Simulation summary

compound, functional, unit cell volume [Å³], number of formula units Z
rock salt AlN, LDA, 64.87, 4